First-principles data

r2SCAN+rVV10 shifted to the HSE06 gap gives triclinic KH2ICl8 (P-1, #2) a refractive index n (λ → ∞) of 2.08, a high-frequency dielectric constant ε∞ of 4.35, a refractive index at 589 nm of 2.30, a static electronic birefringence of 0.103, a double refraction for 589 nm light of 0.210 and an Abbe number (νd) of 4.5.

r2SCAN+rVV10 gives tetragonal Rb2CdSiTe4 (I-42m, #121) an electron effective mass mn* (density of states) of 0.38 m_0, an effective conduction band density of states (300 K) of 5.8e+18 cm⁻³, a gap to the next-higher conduction band of 2.07 eV, an effective mass (holes) of 0.92 m_0, a valence band DOS mass of 2.6 m_0 and an effective density of states in the valence band at 300 K of 1.1e+20 cm⁻³.